## Bi$_4$SnY$_5$ in I4/m
r2SCAN+rVV10 results
hull distance: 47 meV atom⁻¹
crystal binding energy relative to isolated atoms: 4.58 eV atom⁻¹
DOS at the Fermi level: 0.30 per eV per atom
unrenormalized Sommerfeld coefficient γ$_0$: 7.1 mJ/(mol K²)
D$_{calc}$: 7.53 g/cm^3
formation enthalpy with spin-orbit coupling: -1.041 eV atom⁻¹

## SbAsP2 in Cm
r2SCAN+rVV10 results
phonon entropy S$_{ph}$(50 K): 18.0 J/(mol K)
phonon entropy S$_{ph}$(100 K): 47.2 J/(mol K)
phonon entropy S$_{ph}$(200 K): 94.8 J/(mol K)
phonon entropy S$_{ph}$(298 K): 129.2 J/(mol K)
phonon entropy S$_{ph}$(600 K): 195.2 J/(mol K)
phonon entropy S$_{ph}$(1000 K): 245.2 J/(mol K)

## Hf$_2$KO$_{12}$P$_3$ in R-3c
r2SCAN results
phonon entropy S$_{ph}$(50 K): 36 J/(mol K)
phonon entropy S$_{ph}$(100 K): 106 J/(mol K)
phonon entropy S$_{ph}$(200 K): 238 J/(mol K)
phonon entropy S$_{ph}$(298 K): 346 J/(mol K)
phonon entropy S$_{ph}$(600 K): 589 J/(mol K)
phonon entropy S$_{ph}$(1000 K): 797 J/(mol K)

## PRuSe in P2$_1$/c
r2SCAN results
phonon entropy S$_{ph}$(50 K): 2.4 J/(mol K)
phonon entropy S$_{ph}$(100 K): 14.7 J/(mol K)
phonon entropy S$_{ph}$(200 K): 45.0 J/(mol K)
phonon entropy S$_{ph}$(298 K): 69.6 J/(mol K)
phonon entropy S$_{ph}$(600 K): 118.2 J/(mol K)
phonon entropy S$_{ph}$(1000 K): 155.7 J/(mol K)

## Sr2Pd2Zn in C2/c
r2SCAN results
hull distance: 0.0 meV atom⁻¹
crystal binding energy relative to isolated atoms: 3.26 eV atom⁻¹
DOS at the Fermi level: 0.45 per eV per atom
unrenormalized Sommerfeld coefficient γ$_0$: 5.30 mJ/(mol K²)
D$_{calc}$: 6.28 g/cm^3

## VZn$_3$ in Pm-3m
PBEsol results
wavenumber of the lowest-lying optical phonon at the Brillouin zone centre (negative if imaginary): 160.9 1/cm
average linear thermal expansion coefficient at 300 K: 12.44 10⁻⁶/K
Grüneisen parameter at 300 K: 1.708
isobaric heat capacity at 300 K: 96.44 J/(mol K)
entropy at 298.15 K: 122.88 J/(mol K)

## BCV$_2$ in Amm2, lattice fixed to that of Ti$_2$BC
PBEsol+DMFT results
Sommerfeld coefficient γ: 7.968 mJ/(mol K²)

## Ca2YGa4 in Immm
r2SCAN results
hull distance: 0.0 meV atom⁻¹
crystal binding energy relative to isolated atoms: 3.44 eV atom⁻¹
DOS at the Fermi level: 0.41 per eV per atom
unrenormalized Sommerfeld coefficient γ$_0$: 6.72 mJ/(mol K²)
D$_{calc}$: 4.47 g/cm^3

## Ca$_2$IrLa$_2$ in P4/mmm
r2SCAN results
hull distance: 33 meV atom⁻¹
crystal binding energy relative to isolated atoms: 4.21 eV atom⁻¹
DOS at the Fermi level: 0.74 per eV per atom
unrenormalized Sommerfeld coefficient γ$_0$: 8.70 mJ/(mol K²)
D$_{calc}$: 4.93 g/cm^3
formation enthalpy with spin-orbit coupling: -0.359 eV atom⁻¹

## C18H16BrS8 in P-1
r2SCAN+rVV10 results
hull distance: 186 meV atom⁻¹
crystal binding energy relative to isolated atoms: 4.64 eV atom⁻¹
DOS at the Fermi level: 0.11 per eV per atom
unrenormalized Sommerfeld coefficient γ$_0$: 11.6 mJ/(mol K²)
D$_{calc}$: 1.87 g/cm^3

## FeRhTaZn(110) in F-43m, slab thickness = 6.4 Å
PBEsol+DMFT results
Sommerfeld coefficient γ: 17.204 mJ/(mol K²)

## Cu$_2$TiZn$_3$ in P4/mmm
r2SCAN results
hull distance: 22 meV atom⁻¹
crystal binding energy relative to isolated atoms: 2.98 eV atom⁻¹
DOS at the Fermi level: 0.32 per eV per atom
unrenormalized Sommerfeld coefficient γ$_0$: 4.50 mJ/(mol K²)
D$_{calc}$: 7.66 g/cm^3

## AlCoFeSi in F-43m
r2SCAN results
hull distance: 20 meV atom⁻¹
crystal binding energy relative to isolated atoms: 4.81 eV atom⁻¹
DOS at the Fermi level: 0.21 per eV per atom
unrenormalized Sommerfeld coefficient γ$_0$: 2.00 mJ/(mol K²)
D$_{calc}$: 6.60 g/cm^3

## InNi$_2$Ta in Fm-3m
r2SCAN results
hull distance: 75 meV atom⁻¹
crystal binding energy relative to isolated atoms: 5.11 eV atom⁻¹
DOS at the Fermi level: 0.50 per eV per atom
unrenormalized Sommerfeld coefficient γ$_0$: 4.68 mJ/(mol K²)
D$_{calc}$: 11.94 g/cm^3
formation enthalpy with spin-orbit coupling: -0.196 eV atom⁻¹

## Cu$_2$Mg$_3$Sc$_2$ in Cmmm
r2SCAN results
hull distance: 11 meV atom⁻¹
crystal binding energy relative to isolated atoms: 3.15 eV atom⁻¹
DOS at the Fermi level: 0.63 per eV per atom
unrenormalized Sommerfeld coefficient γ$_0$: 10.36 mJ/(mol K²)
D$_{calc}$: 3.49 g/cm^3

## B$_2$GaV$_5$ in I4/mcm
r2SCAN results
hull distance: 46 meV atom⁻¹
crystal binding energy relative to isolated atoms: 5.38 eV atom⁻¹
DOS at the Fermi level: 0.48 per eV per atom
unrenormalized Sommerfeld coefficient γ$_0$: 9.04 mJ/(mol K²)
D$_{calc}$: 6.29 g/cm^3

## BiHfNi in F-43m, -3% equibiaxial strain in (110)
PBEsol+DMFT results
Sommerfeld coefficient γ: 3.879 mJ/(mol K²)

## amorphous Ca70Zr20Mg5P5
r2SCAN results
remark: a learned potential made the glass; the alloy has partly unmixed
DOS at the Fermi level: 1.1 per eV per atom
bare electronic specific heat coefficient: 3.0 ×10⁻⁴ k_B/K per atom

## Au$_2$Ti$_3$ in I4/mmm
r2SCAN results
hull distance: 66 meV atom⁻¹
crystal binding energy relative to isolated atoms: 4.56 eV atom⁻¹
DOS at the Fermi level: 0.48 per eV per atom
unrenormalized Sommerfeld coefficient γ$_0$: 5.65 mJ/(mol K²)
D$_{calc}$: 10.38 g/cm^3
formation enthalpy with spin-orbit coupling: -0.400 eV atom⁻¹

## As$_2$SSn$_6$Te$_3$ in C2/m
r2SCAN+rVV10 results
hull distance: 55 meV atom⁻¹
crystal binding energy relative to isolated atoms: 3.33 eV atom⁻¹
DOS at the Fermi level: 0.42 per eV per atom
unrenormalized Sommerfeld coefficient γ$_0$: 11.8 mJ/(mol K²)
D$_{calc}$: 6.48 g/cm^3
formation enthalpy with spin-orbit coupling: -0.196 eV atom⁻¹

## Pd$_4$SbSn in C2/m
r2SCAN results
hull distance: 63 meV atom⁻¹
crystal binding energy relative to isolated atoms: 4.13 eV atom⁻¹
DOS at the Fermi level: 0.43 per eV per atom
unrenormalized Sommerfeld coefficient γ$_0$: 6.12 mJ/(mol K²)
D$_{calc}$: 10.4 g/cm^3
formation enthalpy with spin-orbit coupling: -0.416 eV atom⁻¹

## F$_8$Mg$_2$Pd in C2/m
r2SCAN results
isochoric molar heat capacity at 50 K: 30 J/(mol K)
isochoric molar heat capacity at 100 K: 90 J/(mol K)
isochoric molar heat capacity at 200 K: 178 J/(mol K)
isochoric molar heat capacity at 298 K: 220 J/(mol K)
isochoric molar heat capacity at 600 K: 258 J/(mol K)
isochoric molar heat capacity at 1000 K: 268 J/(mol K)

## CuGd$_2$RbS$_4$ in Cmcm
r2SCAN results
isochoric molar heat capacity at 50 K: 64.8 J/(mol K)
isochoric molar heat capacity at 100 K: 126.4 J/(mol K)
isochoric molar heat capacity at 200 K: 173.6 J/(mol K)
isochoric molar heat capacity at 298 K: 187.2 J/(mol K)
isochoric molar heat capacity at 600 K: 196.0 J/(mol K)
isochoric molar heat capacity at 1000 K: 198.4 J/(mol K)

## Al$_2$Co$_5$Zr in R-3m, lattice fixed to that of VCo$_5$Al$_2$
PBEsol+DMFT results
Sommerfeld coefficient γ: 110.08 mJ/(mol K²)